Crystal & Space group & System & Theory & Remark & Result \\
\hline
SrMnF6 & P-31c & - & r²SCAN+U & - & electron density-of-states effective mass 25 m0; conduction-band effective DOS at 300 K 3.2e+21 per cm³; spacing of the two lowest conduction bands in the spin channel of the CBM 0.00 eV; valence-band hole effective mass 14 m0; hole DOS effective mass 19 m0; effective density of states for holes at T = 300 K 2e+21 per cm³ \\
La3Pt2NiZn3 & P-62m & neutral Pt self-interstitial (Pt(i)), periodic cell with 27 atoms & r²SCAN & - & N(E) within ~0.4 eV of E_F 0.588 states/eV per atom \\
NbSn3S8 & P2/m & two-dimensional (2D) nanosheet, 1-layer & rVV10 & - & cleaving energy 0.36 J/m² \\
MoMnAl2Ge2 & C2 & - & r²SCAN & - & magnetic moment 0.00 Bohr magnetons per atom \\
Pm2MgTiO6 & P21/c & - & HSE06 & 4f levels left out & theoretical band-gap energy 5.03 eV \\
Fe3Co (101) surface & Immm & terminated by Fe over Fe and Co and, on the other side, terminated by Fe over Co & r²SCAN & - & mean specific surface energy 2.86 J/m²; mean tensile surface stress averaged over in-plane directions 2.4 N/m \\
Ca2CuAu3 & Fmmm & - & r²SCAN & - & ħω_p 4.75 eV; v_F,rms 7.94 ×10⁵ m/s; λ × ρ_0 18.3 ×10⁻¹⁶ Ω m²; minimum plasma energy ħω_p 4.25 eV; maximum plasma energy ħω_p 5.18 eV; resistivity–mean free path product along the best axis 15.4 ×10⁻¹⁶ Ω m² \\
B33 HfNi & Cmcm & - & r²SCAN & - & bulk resistivity at room temperature 26.0 uOhm cm \\